Compound	Symmetry	Theory	Remark	Result
MnHf2S4	Fd-3m	DFT (r2SCAN)	-	total spin moment 4.25 μB/formula unit
K3Ag3As2	R-3m	r²SCAN+rVV10	-	magnetic moment 0.00 μB/formula unit
Ca5Mo4O16(AsO4)	I41/a	r²SCAN+U	-	total spin moment 1.00 μB/formula unit
YScTe3	P2/c	r²SCAN+rVV10	-	total magnetic moment 0.00 μB per formula unit
Ag2MgSnTe4	I-4	DFT (r2SCAN)	-	total magnetic moment per formula unit 0.00 μB
Mg2BeTeSe2	P3m1	r²SCAN+rVV10	-	total magnetic moment per formula unit 0.00 μB
Li3FeN2	Ibam	DFT (r2SCAN)	-	net magnetic moment 0.00 μB per formula unit
KLaMnWO6	P21/m	r²SCAN+rVV10	-	magnetic moment 0.00 μB per formula unit
Na5CoO2Te	P4/mmm	DFT (r2SCAN)	-	total spin moment 0.00 μB/formula unit
Co2NiBe6	P-62m	DFT (r2SCAN)	-	net magnetic moment 0.00 μB per formula unit
ZrPtGe	P63mc	DFT (r2SCAN)	-	net magnetic moment 0.00 μB/formula unit
MgScAlO4	R3m	r²SCAN+rVV10	-	net magnetic moment 0.00 μB per formula unit
Ge5Te4I2	P-3m1	vdW-DF-cx	-	magnetic moment per formula unit 0.00 μB
Cu3AgPO2	Amm2	r²SCAN+rVV10	-	net magnetic moment 0.00 μB/formula unit
antiperovskite Fe3RhN	-	DFT (r2SCAN)	-	total spin moment 9.61 μB/formula unit
Cr3Co9O16	C222	PBE+U	another spin order may be lower	total magnetic moment per formula unit 12.99 μB
V2ZnC MAX phase	-	DFT (r2SCAN)	-	total magnetic moment per formula unit 0.00 μB
LaYI2Cl4	R32	hybrid DFT (HSE06)	-	net magnetic moment 0.00 μB per formula unit
pyrite-type SnO2	-	DFT (r2SCAN)	-	magnetic moment 0.00 μB/formula unit
AgFeC2O6	R-3	revPBE	not the ground state	net magnetic moment 5.0 μB per formula unit
Zn3BeO4	I-42m	hybrid DFT (HSE06)	-	magnetic moment 0.00 μB/formula unit
SrCoMnN2	R3	DFT (r2SCAN)	the magnetic order is undecided	net moment 1.33 μB/formula unit
KFeGe2SiO8	P-1	r²SCAN+U	-	net moment per formula unit 0.00 μB
Hg5Zn7S12	P21	r²SCANh	-	magnetic moment 0.00 μB per formula unit